Computed values

## AgCu2S2O10 (space group C2/m)
PBEsol results
remark: doubtful: a label or description may not fit the structure that was computed
unit cell volume: 365.5 Å³
number of formula units Z: 2

## Cu2HgSnS4 (space group I-42m)
r²SCANh results
cell volume: 340.2 Å³
number of atoms in the cell: 16

## BaTaTeO6 (space group P-31c)
r2SCAN results
unit cell volume (Z = 2): 291.1 Å³

## Mn4Co8Ga3Ge (space group R-3m)
r2SCAN results
conventional cell volume (hexagonal axes): 549.1 Å³
number of atoms in the cell: 48
volume per atom: 11.44 Å³

## Au2ZnSiS4 (space group I-42m)
WC results
conventional cell volume (16 atoms): 326.9 Å³

## ZrCoAs (space group P4_2/mmc)
PBE results
unit cell volume: 104.5 Å³
number of formula units Z: 2

## orthorhombic SiS2
r²SCAN+rVV10 results
conventional cell volume (12 atoms): 290.1 Å³

## CaCuSb (space group P6_3/mmc)
rev-vdW-DF2 results
cell volume: 138.2 Å³
number of formula units Z: 2

## Sr8Bi5I (space group I-4)
r²SCAN+rVV10 results
unit cell volume (28 atoms): 1040 Å³

## TlInF4 (space group Pbcm)
r2SCAN results
cell volume V: 410.2 Å³
number of formula units Z: 4
volume per atom: 17.09 Å³

## Na2ScSbSe4 (space group P2/m)
MS0 results
cell volume V (Z = 1): 196.3 Å³

## Mn4Fe2Pt2PdNi (space group I4mm)
PET-OMat-S (machine-learned potential) results
conventional cell volume (Z = 4): 547.6 Å³

## TlAlBr4 (space group Pnna)
r²SCAN+rVV10 results
cell volume V (24 atoms): 788.6 Å³

## YFe2Al (space group R-3m)
r2SCAN results
volume of the conventional unit cell (hexagonal axes): 594.0 Å³
number of atoms in the cell: 36

## ReMn2Si (space group Fm-3m)
PET-OMat-S (machine-learned potential) results
unit cell volume (Z = 4): 190.6 Å³

## W5Mo (space group Cmmm)
PBE results
unit cell volume (Z = 2): 192.7 Å³
volume per atom: 16.06 Å³